BaSb2O6 in P-31m by derived from diffusion Monte Carlo on cohesion (with LDA's fixed nodes) and from the RPA on formation and cohesion (on r2SCAN's orbitals) -> cohesive-energy deficit in the random-phase approximation (RPA) 0.35 eV/atom
Ca2P2S6 in P2_1/c by derived from diffusion Monte Carlo on cohesion (with LDA's fixed nodes) and from the RPA on formation and cohesion (on r2SCAN's orbitals) -> cohesive-energy deficit in the random-phase approximation (RPA) 0.20 eV/atom